Computed values

## La2LuAlSi2O10 (P-1)
r²SCAN results
volume of the conventional unit cell: 202.4 Å³
number of atoms in the cell: 16

## Mg2HgZn2Se5 (C2)
HSE06 results
volume of the conventional unit cell (20 atoms): 511.8 Å³

## CeAgSi2 (Cmcm)
PBEsol results
volume of the conventional unit cell: 298.7 Å³
number of formula units Z: 4

## Cd4S3Se (Pm)
PET-OMAD-S (machine-learned potential) results
volume of the conventional unit cell: 408.5 Å³
number of formula units Z: 2

## Ga2S2Se (I4_1md)
r2SCAN-L results
volume of the conventional unit cell: 496.9 Å³
number of atoms in the cell: 20
volume per atom: 24.85 Å³

## InAl3N4 (R3m)
CHGNet 0.3.0 (machine-learned potential) results
volume of the conventional unit cell (hexagonal axes): 286.3 Å³
number of formula units Z: 3

## LiPd2Zn (Fm-3m)
HSE06 results
volume of the conventional unit cell (Z = 4): 217.9 Å³
volume per atom: 13.62 Å³

## MgNi3O4 (Pm-3n)
r²SCAN results
volume of the conventional unit cell: 147.3 Å³
number of formula units Z: 2